First-principles data

## monoclinic CsRbBeI4 (P21/m, no. 11)
r²SCAN with spin–orbit coupling results
bandgap (r2SCAN, SOC included): 4.47 eV

## orthorhombic LiEuTiO4 (Pbcm, no. 57)
DFT-r2SCAN results
remark: has imaginary modes; may be too low, without LO-TO splitting
ω_max: 858 cm⁻¹

## monoclinic CrPaSe4 (C2/c, no. 15)
DFT-r2SCAN results
hole effective density of states (Nv) at 300 K: 1.8e+19 cm^-3
valence-band separation E_v1 − E_v2 within the VBM spin channel: 0.04 eV
energy separation between the spin-up and spin-down valence-band maxima: 0.32 eV

## monoclinic Ca6AuN3 (P21/m, no. 11)
DFT-r2SCAN results
D(E_F): 0.32 per eV per atom

## tetragonal Zn2GeSe4 (I-42m, no. 121), T/K = 600
DFT-r2SCAN results
50% quantile of the κ_L-weighted phonon frequency distribution for a 100 nm grain size: 45 cm⁻¹
90% quantile of the κ_L-weighted phonon frequency distribution for a 100 nm grain size: 84 cm⁻¹

## tetragonal CsRbCd2P2 (P4mm, no. 99), +1.6% (001) biaxial strain, out-of-plane dimension fixed
DFT-r2SCAN results
lowest zone-center optical phonon frequency (negative if imaginary): 58.47 cm⁻¹

## tetragonal BaAcGe3 (I-42d, no. 122), element: Li
DFT-r2SCAN results
avg. E_bind per interstitial Li atom: 0.02 eV
V_avg for Li intercalation: 0.02 V
volume increase of the Li-filled structure relative to the unfilled host: 5.8 %
number of Li atoms inserted per formula unit: 1

## tetragonal SrMnSi (P4/nmm, no. 129)
DFT-HSE06 results
magnetic moment per atom: 1.1 μB/atom

## amorphous Al49Mg26Si13Y12 oxide
r²SCAN+rVV10 results
remark: a learned potential made the glass
material density: 3.335 g cm⁻³
modulus of elasticity: 124.852 GPa
average cation coordination: 4.776
average bond distance: 1.929 Å
ΔE_f: -3.216 eV atom⁻¹

## Hf2BSb (P63/mmc)
DFT-r2SCAN results
mean imaginary part of the interband dielectric function from 800 to 2500 nm: 26

## rhombohedral Sc4RhCu2Sn (R-3m, no. 166)
PET-OMat-S (machine-learned potential) results
remark: without LO-TO splitting
top zone-centre optical mode: 233 cm⁻¹

## orthorhombic Y5RuGe2 (Pnma, no. 62)
DFT-r2SCAN results
principal EFG component V_zz at the Ru site: 13.3 ×10²¹ V/m²
asymmetry parameter η of the Ru EFG tensor: 0.25
Ru quadrupolar coupling constant C_Q (absolute value): 148 MHz
highest nuclear quadrupole resonance frequency of ruthenium: 43.8 MHz
principal EFG component V_zz at the Ge site: 4.89 ×10²¹ V/m²
asymmetry parameter η of the Ge EFG tensor: 0.38

## orthorhombic Cr3AlB4 (Pmmm, no. 47)
DFT-r2SCAN results
root mean square displacement (RMSD) of B along the crystallographic a axis at 298 K: 0.063 Å
√⟨u_b²⟩ of B at 298 K: 0.055 Å
square root of the c-axis mean-square displacement (MSD) of B at 298 K: 0.058 Å

## Ti4GeBi2 (I4/mcm)
DFT-r2SCAN results
N(E_F) with SOC: 0.85 per eV per atom

## tetragonal ScNi4As2 (P42/mnm, no. 136)
DFT-r2SCAN results
formation energy from the elements: -0.6 eV atom⁻¹

## cubic Ca3AlO (Pm-3m, no. 221), (100) facet, outermost layer Ca2O, subsurface CaAl
DFT-r2SCAN results
work function: 2.6 eV

## rhombohedral ScSbO3 (R-3, no. 148), carriers: holes
HSE06 with spin-orbit coupling where it matters, at 300 K results
density of states effective mass of holes calculated with the HSE06 hybrid functional: 0.97 mₑ

## cubic Pd4SnSe8 (F-43m, no. 216)
DFT-r2SCAN results
elastic constant C11: 53.6 GPa
elastic constant C12: 43.0 GPa
elastic constant C44: 18.7 GPa

## orthorhombic V6WMo (Amm2, no. 38)
DFT-r2SCAN results
compression modulus: 191 GPa

## orthorhombic RbKH2I4 (I222, no. 23)
DFT-HSE06 results
volume per atom: 38 Å3/atom

## PtGa2Al8 (C2/m)
DFT-r2SCAN results
interband ε_2 at 3 eV: 16
interband ε_2 at 5 eV: 3.8

## perovskite calcium ruthenium trioxide
DFT-r2SCAN results
phonon contribution to the Helmholtz free energy (T = 50 K): 61 meV atom⁻¹
phonon contribution to the Helmholtz free energy (T = 100 K): 60 meV atom⁻¹
phonon contribution to the Helmholtz free energy (T = 200 K): 52 meV atom⁻¹
phonon contribution to the Helmholtz free energy (T = 298 K): 36 meV atom⁻¹
phonon contribution to the Helmholtz free energy (T = 600 K): -50 meV atom⁻¹
phonon contribution to the Helmholtz free energy (T = 1000 K): -221 meV atom⁻¹

## tetragonal SrMnCuGe2 (I-4m2, no. 119), (001) facet, outermost layer half a layer of Sr, subsurface Ge
DFT-r2SCAN results
specific surface energy: 1.1 J/m2

## CrVO4-type InPO4 (Cmcm), interstitial H
r²SCAN with HSE06 band edges results
remark: further charges may be stable
number of unpaired spins in charge state +1: 0.00
number of unpaired spins in charge state 0: 1

## tetragonal TiV4Si3 (I4/mcm, no. 140)
DFT-r2SCAN results
magnetic moment per atom: 0.0 μB/atom

## trigonal Ba3Ca2Au4Zn2 (P-3m1, no. 164)
DFT-r2SCAN results
principal EFG component V_zz at the Ca site: 1.20 ×10²¹ V/m²
asymmetry parameter η of the Ca EFG tensor: 0.00
Ca quadrupolar coupling constant C_Q (absolute value): 1.18 MHz
highest nuclear quadrupole resonance frequency of calcium: 0.254 MHz
principal EFG component V_zz at the Zn site: 7.98 ×10²¹ V/m²
asymmetry parameter η of the Zn EFG tensor: 0.00

## tetragonal NpNTe (P4/nmm, no. 129)
r²SCAN+rVV10 results
N(E_F) with SOC: 0.65 per eV per atom

## tetragonal MgHg2Cd2Te5 (I-4m2, no. 119)
r²SCAN+rVV10 shifted to the HSE06 gap results
calculated optical absorption onset relative to E_g: 0.05 eV
photon energy hν at the 10 per micron onset of direct absorption: 1.98 eV
589 nm absorption coefficient due to k-conserving transitions: 13 per μm
theoretical maximum power conversion efficiency of a 0.5 μm thick solar cell from direct absorption: 30.3 %

## trigonal MgPbSnTe3 (P3m1, no. 156)
rSCAN results
volume per atom: 31 Å3/atom

## Sr4Nb2O9 (P63/m)
DFT-r2SCAN results
remark: without LO-TO splitting
top zone-centre optical mode: 803 cm⁻¹

## Ge5SiC4 (Imm2)
r²SCAN+rVV10 results
remark: doubtful: it includes the strain energy of another functional's geometry
formation energy from the elements: 0.9 eV atom⁻¹

## Mo5Si3–InGaAs2(001) interface
r²SCAN with HSE06 band edges results
remark: this method failed its lab check
electron injection barrier: -0.01 eV
hole injection barrier: 0.53 eV